First-principles data

Nb4N4S3O in P1; HSE06; unit cell volume (Z = 1) 162.4 Å³
anduoite (RuAs2); SevenNet-0 (machine-learned potential); unit cell volume (Z = 2) 103.8 Å³
orthorhombic niobium tungsten chromium nitride Nb2WCrN4 in Pmm2, #25; PBEsol; unit cell volume 79.08 Å³; number of atoms in the cell 8
Li2TaNbO6 in R-3; SevenNet-0 (machine-learned potential); unit cell volume (hexagonal axes) 330.0 Å³; number of atoms in the cell 30; volume per atom 11.00 Å³
monoclinic Sb3GaSe2S2Te2 in Cm, #8; r2SCAN+D3(BJ); unit cell volume (20 atoms) 552.3 Å³
tetragonal iron hafnium zirconium sulfide FeHfZrS5 in P4/nmm, #129; r2SCAN+rVV10; unit cell volume 309.6 Å³; number of atoms in the cell 16
AlB3N4 in P-43m; GFN1-xTB (tight binding); unit cell volume 57.88 Å³; number of formula units Z 1
monoclinic Cs2H2Te in C2/c, #15; HSE06; unit cell volume 719.7 Å³; number of formula units Z 4; volume per atom 35.98 Å³
trigonal magnesium lead sulfide Mg2PbS3 in P-3m1, #164; revTPSS; unit cell volume (6 atoms) 122.6 Å³
rock-salt HgTe in Fm-3m, #225; PBEsol; unit cell volume 217.1 Å³; number of formula units Z 4; volume per atom 27.14 Å³
tetragonal cobalt palladium silicide CoPdSi in P4/nmm, #129; r²SCAN; unit cell volume (6 atoms) 75.18 Å³
trigonal Nb-V-W compound NbVW in P3m1, #156; LAK; unit cell volume 49.22 Å³; number of formula units Z 1
MnIrO4 in Cmmm; r²SCAN; unit cell volume 120.6 Å³; number of formula units Z 2; volume per atom 10.05 Å³
MgGeN2 in R3m; rev-vdW-DF2; unit cell volume (hexagonal axes) 145.7 Å³; number of formula units Z 3; volume per atom 12.14 Å³
monoclinic hafnium oxide HfO2 in C2/m, #12; SevenNet-0+D3(BJ) (machine-learned potential); unit cell volume (Z = 8) 348.9 Å³; volume per atom 14.54 Å³
YScGe4 in P2/c; r²SCAN; unit cell volume (12 atoms) 248.5 Å³
monoclinic copper cobalt iron sulfide CuCo2FeS4 in C2, #5; r²SCAN; unit cell volume 571.8 Å³; number of atoms in the cell 32
Cs2Ca2SbBi in P4mm; PBEsol; unit cell volume (6 atoms) 256.3 Å³
cubic aluminum gallium antimonide AlGa3Sb4 in P-43m, #215; PET-MAD-S 1.6+D3(BJ) (machine-learned potential); unit cell volume 228.8 Å³; number of formula units Z 1
triclinic La2IO6Cl in P1, #1; r²SCAN; unit cell volume 164.4 Å³; number of formula units Z 1
cubic ruthenium silicide RuSi2 in Fm-3m, #225; PW91; unit cell volume 183.6 Å³; number of atoms in the cell 12
HfTa2Ge6 in C222; PET-MAD-S 1.6 (machine-learned potential); unit cell volume (18 atoms) 295.7 Å³; volume per atom 16.43 Å³
tetragonal yttrium tin nitride Y2SnN2 in I4/mmm, #139; r²SCAN; unit cell volume 172.8 Å³; number of formula units Z 2
hexagonal Y-Bi compound Y5Bi3 in P63/mcm, #193; r²SCAN; unit cell volume 466.4 Å³; number of atoms in the cell 16
Na3As-type Na3P; r2SCANh; unit cell volume 184.1 Å³; number of atoms in the cell 8
monoclinic Cd6SSe2Te3 in Cm, #8; Stillinger-Weber (force field); unit cell volume (Z = 2) 724.7 Å³; volume per atom 30.19 Å³
trigonal lithium samarium selenide LiSmSe2 in P3m1, #156; r2SCAN+rVV10; unit cell volume (Z = 1) 104.7 Å³; volume per atom 26.18 Å³
hexagonal Sc-Y-Li compound ScY6Li in P-6m2, #187; PBE; unit cell volume 242.0 Å³; number of formula units Z 1
CoIr3Ga4 in Im-3m; BEEF-vdW; unit cell volume 223.6 Å³; number of formula units Z 2; volume per atom 13.98 Å³
rhombohedral ThP2C in R-3m, #166; r²SCAN; unit cell volume (hexagonal axes) 611.2 Å³; number of formula units Z 9
orthorhombic Mg7SSe6 in Imm2, #44; PBE+D3(BJ); unit cell volume 724.2 Å³; number of atoms in the cell 28
hexagonal SnSeTe in P63mc, #186; r2SCAN+D3(BJ); unit cell volume 166.3 Å³; number of formula units Z 2